Computed values

| compound | symmetry | method | result |
|---|---|---|---|
| BiAg3Se4 | C2/m, No. 12 | r²SCAN+rVV10 | unit cell volume (Z = 2) 363.7 Å³; volume per atom 22.73 Å³ |
| C5FeO5 | C2/c, No. 15 | HSE06+D3 | volume of the unit cell (Z = 4) 699.3 Å³; volume per atom 15.89 Å³ |
| chalcopyrite ZnGeAs2 | - | LDA | unit cell volume (16 atoms) 348.4 Å³; volume per atom 21.77 Å³ |
| Mn3Hg2O8 | C2/m, No. 12 | r²SCAN+U | unit cell volume 304.7 Å³; number of formula units Z 2; volume per atom 11.72 Å³ |
| Ni2P | P-62m, No. 189 | r²SCAN0 | cell volume (9 atoms) 96.39 Å³ |
| SnCdRb2Te4 | I-42m, No. 121 | r2SCAN | cell volume V (Z = 2) 598.1 Å³ |
| Nb2O3 | P6322 | r2SCAN | conventional cell volume (20 atoms) 242.8 Å³ |
| TiZnN2 | I41/amd, No. 141 | r2SCAN | conventional cell volume 157.3 Å³; number of atoms in the cell 16 |
| Sr7Zr8SnB16O48 | R-3, No. 148 | r²SCAN0 | unit-cell volume (hexagonal axes) 2902 Å³; number of atoms in the cell 240; volume per atom 12.09 Å³ |
| fluorite-type MgH2 | - | r2SCAN | unit cell volume (Z = 4) 105.6 Å³; volume per atom 8.800 Å³ |
| HgPb2STeSe | Cm, No. 8 | optPBE-vdW | unit cell volume (24 atoms) 721.9 Å³ |
| Ni2TeO3F2 | Pnma, No. 62 | r²SCAN+U | volume of the conventional unit cell (Z = 4) 386.2 Å³; volume per atom 12.07 Å³ |